Calculated properties

LiIrS₂ (space group P3̄m1) / r²SCAN / ρ 6.88 g/cm^3 / energy relative to the most stable decomposition products -7 meV atom⁻¹ / energy of cohesion 4.54 eV atom⁻¹
PbGeBr₂Cl₂ (space group P1) / rev-vdW-DF2 / net magnetization 0.00 μB/atom
RbMg₄YAs₄ (space group P2/m) / PBEsol / ρ 3.926 g/cm^3 / average nearest-neighbor distance ⟨dNN⟩ 2.714 Å / unit-cell parameter a 7.218 Å / b-axis lattice constant 4.361 Å / c-axis length 7.678 Å / conventional unit-cell parameter β 90.76 degrees
YAgSe₂ (space group R3m) / r²SCAN / net magnetization 0.00 μB/atom
Cu Σ5(310) STGB with Nb segregation / PBE / solute segregation energy -1.22 eV per solute / grain boundary embrittling potency -0.954 eV per solute / segregation energy for the most loosely bound solute -1.22 eV / grain boundary excess volume per unit area 0.983 Å
Ti₂TaNb₃ (space group P4/mmm), spin polarization neglected / PBE / elastic shear modulus 21 GPa / modulus of elasticity 59 GPa
CaZrNi₂Sb₂ (space group I4̄2d) / PBE / calculated band-gap energy 0.45 eV
Cs₂FeBO₄ (space group F4̄3m) / r2SCAN+U / ρ 5.47 g/cm^3 / energy relative to the most stable decomposition products 146 meV atom⁻¹
t-ZrO₂, biaxial ε∥ = +3%, (001) plane / PBEsol / calculated lowest direct bandgap 3.453 eV [observed: ZrO2 (tetragonal, P42/nmc): smallest direct gap = 5.87 eV (film, nanostructure, 5 nm layers in Al2O3 nanolaminate, Al2O3 absorption subtracted, optical transmission and reflection)]
weberite-type La₃TaO₇, (101)-oriented surface / r²SCAN / surface ionization energy 5.88 eV
LaCuSb₂ (space group P4/nmm) / PBEsol / B0 74 GPa
Rb2SbBrCl4 (space group Cm) / r2SCAN+rVV10 / ρ 3.37 g/cm^3 / energy relative to the most stable decomposition products 35 meV atom⁻¹ / energy of cohesion 3.02 eV atom⁻¹